Simulation summary

Compound; Space group; Case; Theory; Remark; Result; measured
Ni₅SiP; P4/mmm, No. 123; -; r2SCAN; -; "free-carrier plasma energy without interband screening 3.74 eV; position of the lowest plasmon resonance 20.99 eV; plasmonic quality factor −ε_1/ε_2 at 633 nm 0.31; fraction of incident sunlight absorbed by an opaque specimen 39 %; daylight transmission at 10 nm thickness 24 %; spectral extent of optical hyperbolicity 0.00 eV"; -
Zr-Ta-Rh compound Zr₂Ta₃Rh; P6₃/mmc, No. 194; -; r2SCAN; -; "total DOS at the Fermi energy calculated with SOC 0.60 per eV per atom; spin-orbit-corrected cohesive energy E_coh 6.80 eV atom⁻¹"; -
LaPd6Bi; P4/mmm; -; r2SCAN; -; bulk modulus 129 GPa; -
K₂Se₃ (potassium selenide); Cmc2₁, No. 36; hole carriers; r²SCAN+SOC; The undoped crystal's own electrons and holes change the coefficient by 10 μV/K or more up to 10¹⁹ per cm³ at 900 K, and the second set's often at heavier doping and lower temperature too. Those values, of which some even have their sign reversed, hang on the gap, and on giving electrons and holes the same relaxation time. r2SCAN usually makes a gap too narrow. HSE06 gives these bands a gap of 1.49 eV; "300 K Seebeck coefficient when doped to 1e+18 carriers per cubic centimeter 643 μV K⁻¹; 300 K Seebeck coefficient when doped to 1e+19 carriers per cubic centimeter 445 μV K⁻¹; 300 K Seebeck coefficient when doped to 1e+20 carriers per cubic centimeter 249 μV K⁻¹; 300 K Seebeck coefficient when doped to 1e+21 carriers per cubic centimeter 75 μV K⁻¹"; -
SrLaSe2; P4/mmm; -; r²SCAN+rVV10; -; "plasma energy ħω_p 4.06 eV; root-mean-square Fermi velocity 7.22 ×10⁵ m/s; λ × ρ_0 21.8 ×10⁻¹⁶ Ω m²; minimum unscreened plasma frequency 3.92 eV; highest plasma frequency ω_p in any direction 4.14 eV; ρλ along the most favorable axis 20.9 ×10⁻¹⁶ Ω m²"; -
CrPd12Zn3; P4/mmm; -; r2SCAN; -; total magnetic moment per atom 0.00 μ_B/atom; -
Nb-Al compound Nb₂Al₃; P4/m, No. 83; -; HSE06; -; E_f -0.41 eV atom⁻¹; -
AsTe; Fm3̄m, No. 225; uniaxial strain ε = +1% along [001]; r²SCAN+D3(BJ); -; "DOS within ~0.2 eV of E_F 0.472 states/eV per atom; mean Fermi speed 15.95 10⁵ m/s; energy relative to the unstrained structure 0.964 meV atom⁻¹; uniaxial stress (+ tensile, − compressive) 1.356 GPa"; -
defect chalcopyrite ZnAl₂Te₄; -; neodymium dopant on a zinc site (NdZn); r²SCAN+rVV10 with HSE06 band edges; 4f levels left out; "charge-state transition level (1+/0) referenced to the VBM 1.76 eV; charge-state transition level (1+/0) under the CBM 0.68 eV"; -
TaSiN₃; Pmn2₁, No. 31; -; r2SCAN; -; "ρ 7.16 g/cm³; E_coh 6.60 eV atom⁻¹"; -
wurtzite BP; -; uniaxial strain ε = +0.8% along [112̄0]; LDA; -; calculated band-gap energy 0.79 eV; unstrained BP (zinc blende, F-43m): band gap 2.0 eV
Sc-Mg-Cu compound ScMg₄Cu₅; P4/mmm, No. 123; -; r2SCAN; -; "absorptive part of the interband relative permittivity at 3 eV 6.7; absorptive part of the interband relative permittivity at 5 eV 3.8"; -
La-Cu-Al compound LaCu₂Al₄; Pnma, No. 62; -; r2SCAN; -; volume per atom 17.8 Å3/atom; -
Sb₂OSe₂; C2/m, No. 12; evaluated at temperature T = 300 K; r²SCAN+rVV10; -; "50% quantile of the κ_L-weighted phonon frequency distribution 41 1/cm; 90% quantile of the κ_L-weighted phonon frequency distribution 285 1/cm"; -
Ni-Pd-Cu compound NiPd₇Cu₄; P1̄, No. 2; -; r2SCAN; -; "ρ × λ (worst axis) 20.0 ×10⁻¹⁶ Ω m²; spin polarization of the current 40 %"; -
tetragonal Pb₂ZrTiO₆(110) [perovskite (100)] covered by tetragonal BaTiO₃(100); -; -; r²SCAN+rVV10; -; "separation work 2.59 J m⁻²; shortest nearest-neighbor distance across the interface 1.98 Å; dipole potential step across the interface -2.46 eV"; -